Simulation summary

We ran r²SCAN on rhombohedral Gd₂N (R3̄m, #166) and found that its frequency of the lowest Γ-point optical mode (negative values denote imaginary frequencies) is 90.87 1/cm.